Sr<sub>6</sub>CaSn(BO<sub>3</sub>)<sub>6</sub> in No. 148
functional: r²SCAN
entropy of lattice vibrations at 50 K: 45 J/(mol K)
entropy of lattice vibrations at 100 K: 166 J/(mol K)
entropy of lattice vibrations at 200 K: 410 J/(mol K)
entropy of lattice vibrations at 298 K: 608 J/(mol K)
entropy of lattice vibrations at 600 K: 1043 J/(mol K)
entropy of lattice vibrations at 1000 K: 1411 J/(mol K)

linarite (PbCu(SO<sub>4</sub>)(OH)<sub>2</sub>)
functional: r2SCAN+rVV10
entropy of lattice vibrations at 50 K: 28 J/(mol K)
entropy of lattice vibrations at 100 K: 72 J/(mol K)
entropy of lattice vibrations at 200 K: 146 J/(mol K)
entropy of lattice vibrations at 298 K: 207 J/(mol K)
entropy of lattice vibrations at 600 K: 345 J/(mol K)
entropy of lattice vibrations at 1000 K: 465 J/(mol K)

Ba2LaPaO6 in P21/c
functional: r²SCAN
entropy of lattice vibrations at 50 K: 33 J/(mol K)
entropy of lattice vibrations at 100 K: 99 J/(mol K)
entropy of lattice vibrations at 200 K: 211 J/(mol K)
entropy of lattice vibrations at 298 K: 293 J/(mol K)
entropy of lattice vibrations at 600 K: 455 J/(mol K)
entropy of lattice vibrations at 1000 K: 579 J/(mol K)

Ga2(SeO3)3 in P63/m
functional: r²SCAN
entropy of lattice vibrations at 50 K: 21 J/(mol K)
entropy of lattice vibrations at 100 K: 71 J/(mol K)
entropy of lattice vibrations at 200 K: 178 J/(mol K)
entropy of lattice vibrations at 298 K: 270 J/(mol K)
entropy of lattice vibrations at 600 K: 475 J/(mol K)
entropy of lattice vibrations at 1000 K: 643 J/(mol K)

CdSe (cadmium selenide) in No. 186
functional: r2SCAN+rVV10
entropy of lattice vibrations at 50 K: 18.0 J/(mol K)
entropy of lattice vibrations at 100 K: 38.8 J/(mol K)
entropy of lattice vibrations at 200 K: 68.2 J/(mol K)
entropy of lattice vibrations at 298 K: 87.0 J/(mol K)
entropy of lattice vibrations at 600 K: 121.2 J/(mol K)
entropy of lattice vibrations at 1000 K: 146.6 J/(mol K)
experiment: CdSe (wurtzite (α), P63mc): standard entropy = 86.5 J/(mol K) (298.15 K)

ErCo(CN)6 in P63/mmc
functional: r²SCAN
entropy of lattice vibrations at 50 K: 27 J/(mol K)
entropy of lattice vibrations at 100 K: 83 J/(mol K)
entropy of lattice vibrations at 200 K: 188 J/(mol K)
entropy of lattice vibrations at 298 K: 274 J/(mol K)
entropy of lattice vibrations at 600 K: 459 J/(mol K)
entropy of lattice vibrations at 1000 K: 615 J/(mol K)

γ-molybdenum monocarbide (MoC) in No. 187
functional: r²SCAN
entropy of lattice vibrations at 50 K: 0.4 J/(mol K)
entropy of lattice vibrations at 100 K: 3.4 J/(mol K)
entropy of lattice vibrations at 200 K: 14.8 J/(mol K)
entropy of lattice vibrations at 298 K: 26.6 J/(mol K)
entropy of lattice vibrations at 600 K: 55.0 J/(mol K)
entropy of lattice vibrations at 1000 K: 79.0 J/(mol K)
experiment: MoC (phase not stated): standard entropy = 36.67 J/(mol K) (298 K)

CrSi<sub>2</sub> (chromium disilicide) in No. 70
functional: r²SCAN
entropy of lattice vibrations at 50 K: 0.6 J/(mol K)
entropy of lattice vibrations at 100 K: 6.9 J/(mol K)
entropy of lattice vibrations at 200 K: 30.0 J/(mol K)
entropy of lattice vibrations at 298 K: 51.6 J/(mol K)
entropy of lattice vibrations at 600 K: 98.4 J/(mol K)
entropy of lattice vibrations at 1000 K: 135.3 J/(mol K)
experiment: CrSi2 (P6222): standard entropy = 13.96 cal/(mol K) (298 K)